r2SCAN+rVV10 gives orthorhombic YGe3(010) on a cubic cadmium selenide (100) substrate (remark: this method failed a lab check: work of separation) a work of separation of 1.55 J/m².
r2SCAN+rVV10 predicts that rhombohedral RbSmSe2(10-14) on a tetragonal zinc germanium phosphide (110) substrate has a work of separation of 0.497 J/m², a shortest distance across of 2.49 Å and an interface dipole of -1.02 eV.
r2SCAN+rVV10 predicts that half-Heusler lithium zinc nitride (110) on a cuprite cuprous oxide (110) substrate has a work of separation of 1.75 J/m², a shortest distance across of 1.82 Å and an interface dipole of -0.622 eV.
r2SCAN+rVV10 predicts that cubic ScPt3(111) on a cubic magnesium stannide (111) substrate (remark: this method failed a lab check: work of separation) has a work of separation of 2.09 J/m².